Simulation summary

## C14 Laves phase TiCr2
HSEsol results
net magnetic moment per f.u.: 0.17 μB

## Ti7Mo2Al3 in I4/mmm
DFT (r2SCAN) results
total spin moment: 3.34 μB per formula unit

## L10 platinum manganese
WC results
magnetic moment per formula unit: 0.00 μB

## Fe4CoRhPd2 in I4/mmm, No. 139
DFT (r2SCAN) results
magnetic moment per formula unit: 16.25 μB

## Fe2OF3 in Amm2, No. 38
DFT (r2SCAN) results
remark: doubtful
net magnetic moment: 9.0 μB/formula unit

## Y2CoNi2P5 in Ibam, No. 72
DFT-PBE results
magnetic moment per formula unit: 0.00 μB

## YC in Pnma
r2SCAN+rVV10 results
total magnetic moment: 0.00 μB/formula unit

## L21 Ni2NbAl
revPBE results
magnetic moment per formula unit: 0.00 μB

## perovskite PrCoO3 in Pnma
DFT-PBE results
remark: 4f moments left out
magnetic moment: 0.00 μB/formula unit

## TiTaN3 in Amm2, No. 38
DFT (r2SCAN) results
magnetic moment: 0.00 μB per formula unit

## La2Co2GaB2 in C2/c, No. 15
DFT-PBE results
total spin moment per formula unit: 0.01 μB

## LiSc4Zn5 in C2/m, No. 12
DFT (r2SCAN) results
net magnetic moment: 0.00 μB per formula unit

## wurtz-stannite Li2CdSnS4
HSE06+D3 results
total spin moment per formula unit: 0.00 μB

## RuNiPd4 in Amm2, No. 38
vdW-DF2 results
remark: another spin order may be lower
net magnetic moment per f.u.: 3.61 μB

## Lu2ZnO4 in Fddd
DFT (r2SCAN) results
magnetic moment: 0.00 μB per formula unit

## Li2AgVO3 in P42/mnm, No. 136
PBE+U results
remark: another spin order may be lower
net moment per formula unit: 1.4 μB

## NaAlSiS4 in I-4
DFT-PBEsol results
magnetic moment per formula unit: 0.00 μB

## C2H16N4O18P2U2 in P-1, No. 2
r2SCAN+rVV10 results
total magnetic moment: 0.00 μB per formula unit

## SrCaF4 in P-6, No. 174
DFT (r2SCAN) results
net magnetic moment: 0.00 μB/formula unit

## YNb3O9 in P21/m, No. 11
DFT (r2SCAN) results
magnetic moment per formula unit: 0.00 μB

## Mn2Au3Al3 in P63/mcm, No. 193
DFT (r2SCAN) results
net magnetic moment: 7.99 μB/formula unit

## Ru4Ga2Al2Si3 in Pcca
DFT (r2SCAN) results
magnetic moment: 0.00 μB per formula unit

## KPrTe4 in P4/nbm
hybrid DFT (HSE06) results
remark: other calculations of this phase find no net moment
magnetic moment: 2.00 μB per formula unit

## LaAu2InO4 in P212121, No. 19
DFT (r2SCAN) results
total magnetic moment: 0.00 μB/formula unit